With PET-MAD-S 1.6 (machine-learned potential), we obtain for K4CdSb2 (space group R-3m) a volume of the unit cell (hexagonal axes) of 943.1 Å³ and a number of formula units Z of 3.
With vdW-DF-cx, we obtain for InGa3SeS3 (space group P3m1) a volume of the unit cell of 187.3 Å³, a number of formula units Z of 1 and a volume per atom of 23.41 Å³.
With BEEF-vdW, we obtain for hafnium germanate (space group Cmmm, #65) a volume of the unit cell of 135.8 Å³ and a number of formula units Z of 2.
Calculations on CoGaGe (space group P4/nmm) with HSE06 (remark: doubtful) yield a volume of the unit cell (Z = 2) of 86.00 Å³.
With PBEsol, we obtain for AuAg6In2 (space group C2/m) a volume of the unit cell (Z = 2) of 317.6 Å³.
Calculations on Mg3Rb2Cs2Br4Cl6 (space group Cmce, #64) with r2SCAN yield a volume of the unit cell (68 atoms) of 2095 Å³ and a volume per atom of 30.81 Å³.
With PBEsol, we obtain for WC-type tantalum monoarsenide a volume of the unit cell of 34.13 Å³, a number of formula units Z of 1 and a volume per atom of 17.06 Å³.
Calculations on MoBiSr4H4 (space group Cmmm, #65) with HISS yield a volume of the unit cell of 472.7 Å³ and a number of formula units Z of 2.
With LDA, we obtain for Al2Ga2Na (space group I4/mmm, #139) a volume of the unit cell (Z = 2) of 186.9 Å³.
Calculations on In4BNP4 (space group R3m, #160) with PBEsol yield a volume of the unit cell (hexagonal axes) of 612.7 Å³ and a number of formula units Z of 3.
Calculations on Ga4AuRuY2 (space group Amm2, #38) with r2SCAN yield a volume of the unit cell (16 atoms) of 298.7 Å³.
Calculations on Ta4Tl3O12 (space group R-3m, #166) with r2SCAN yield a volume of the unit cell (hexagonal axes, Z = 3) of 891.5 Å³ and a volume per atom of 15.64 Å³.
Calculations on Zr3Cu5 (space group P4/mmm) with r2SCAN yield a volume of the unit cell (Z = 1) of 126.2 Å³.
With r2SCAN+U, we obtain for Na3Ni5O10 (space group P-1) a volume of the unit cell of 190.8 Å³, a number of formula units Z of 1 and a volume per atom of 10.60 Å³.
Calculations on W3NbInSe8 (space group P63/mmc, #194) with r2SCAN yield a volume of the unit cell of 656.5 Å³ and a number of atoms in the cell of 26.
Calculations on Li2TlCl3 (space group Immm) with r2SCAN+rVV10 yield a volume of the unit cell (Z = 2) of 262.9 Å³.